In3AlN3As (No. 156) / DFT-HSE06 / cell volume V 135.7 Å³ / number of formula units Z 1 / volume per atom 16.97 Å³
AgBiO2 (silver bismuth oxide) (No. 12) / SevenNet-l3i5 (machine-learned potential) / cell volume V 306.7 Å³ / number of formula units Z 4 / volume per atom 19.17 Å³
La3ScO6 (Ia-3) / DFT-r2SCAN / cell volume V 1330 Å³ / number of atoms in the cell 80
SnSi7 (tin silicide) (No. 8) / PET-OMAD-S (machine-learned potential) / cell volume V 344.9 Å³ / number of formula units Z 2